Task: estimate the r2SCAN+SOC result for free carriers (electrons) in delafossite LaCuO2 (R-3m).
Answer: Seebeck coefficient at 600 K and a carrier concentration of 1e+18 cm⁻³ -665 μV K⁻¹, Seebeck coefficient at 600 K and a carrier concentration of 1e+19 cm⁻³ -467 μV K⁻¹, Seebeck coefficient at 600 K and a carrier concentration of 1e+20 cm⁻³ -273 μV K⁻¹ and Seebeck coefficient at 600 K and a carrier concentration of 1e+21 cm⁻³ -107 μV K⁻¹

Q: What does HSE06+SOC give for electrons in Ba2Sr(AsO4)2 (R-3m)?
A: The Seebeck coefficient at 600 K and a carrier concentration of 1e+18 cm⁻³ is -469 μV K⁻¹, the Seebeck coefficient at 600 K and a carrier concentration of 1e+19 cm⁻³ is -274 μV K⁻¹ and the Seebeck coefficient at 600 K and a carrier concentration of 1e+20 cm⁻³ is -107 μV K⁻¹.

Q: What does HSE06+SOC give for hole carriers in SiP2O7 (P2_1/c)?
A: The Seebeck coefficient at 600 K and a carrier concentration of 1e+18 cm⁻³ is 727 μV K⁻¹, the Seebeck coefficient at 600 K and a carrier concentration of 1e+19 cm⁻³ is 529 μV K⁻¹, the Seebeck coefficient at 600 K and a carrier concentration of 1e+20 cm⁻³ is 332 μV K⁻¹ and the Seebeck coefficient at 600 K and a carrier concentration of 1e+21 cm⁻³ is 146 μV K⁻¹.

Q: What does HSE06+SOC give for hole carriers in Mg3Ti2O7 (Cmc2_1)?
A: The Seebeck coefficient at 600 K and a carrier concentration of 1e+18 cm⁻³ is 723 μV K⁻¹, the Seebeck coefficient at 600 K and a carrier concentration of 1e+19 cm⁻³ is 524 μV K⁻¹, the Seebeck coefficient at 600 K and a carrier concentration of 1e+20 cm⁻³ is 328 μV K⁻¹ and the Seebeck coefficient at 600 K and a carrier concentration of 1e+21 cm⁻³ is 148 μV K⁻¹.

Q: What does HSE06+SOC give for hole carriers in BaHfOS2 (P4/mmm)?
A: The Seebeck coefficient at 600 K and a carrier concentration of 1e+18 cm⁻³ is 630 μV K⁻¹, the Seebeck coefficient at 600 K and a carrier concentration of 1e+19 cm⁻³ is 435 μV K⁻¹ and the Seebeck coefficient at 600 K and a carrier concentration of 1e+21 cm⁻³ is 138 μV K⁻¹.

Q: What does HSE06+SOC give for hole carriers in CdI2-type ZrSe2?
A: The Seebeck coefficient at 600 K and a carrier concentration of 1e+18 cm⁻³ is 573 μV K⁻¹, the Seebeck coefficient at 600 K and a carrier concentration of 1e+19 cm⁻³ is 379 μV K⁻¹, the Seebeck coefficient at 600 K and a carrier concentration of 1e+20 cm⁻³ is 194 μV K⁻¹ and the Seebeck coefficient at 600 K and a carrier concentration of 1e+21 cm⁻³ is 60 μV K⁻¹.

Q: What does r2SCAN+SOC give for holes in high-temperature clinoenstatite (MgSiO3) (C2/c)?
A: The Seebeck coefficient at 600 K and a carrier concentration of 1e+18 cm⁻³ is 749 μV K⁻¹, the Seebeck coefficient at 600 K and a carrier concentration of 1e+19 cm⁻³ is 550 μV K⁻¹, the Seebeck coefficient at 600 K and a carrier concentration of 1e+20 cm⁻³ is 352 μV K⁻¹ and the Seebeck coefficient at 600 K and a carrier concentration of 1e+21 cm⁻³ is 158 μV K⁻¹.

Q: What does HSE06+SOC give for hole carriers in BaMg2Sb2 (P-3m1)?
A: The Seebeck coefficient at 600 K and a carrier concentration of 1e+18 cm⁻³ is 526 μV K⁻¹, the Seebeck coefficient at 600 K and a carrier concentration of 1e+19 cm⁻³ is 331 μV K⁻¹, the Seebeck coefficient at 600 K and a carrier concentration of 1e+20 cm⁻³ is 155 μV K⁻¹ and the Seebeck coefficient at 600 K and a carrier concentration of 1e+21 cm⁻³ is 56 μV K⁻¹.